Calculated properties

Calculations on silicon on the copper site in Cu2 S3 Si1 (Cmc21) with r2SCAN with HSE06 band edges (remark: further charges may be stable) yield an E(3+/+) - E_VBM of 0.29 eV, an E_CBM - E(3+/+) of 2.10 eV, an E(+/-) - E_VBM of 1.55 eV and an E_CBM - E(+/-) of 0.84 eV.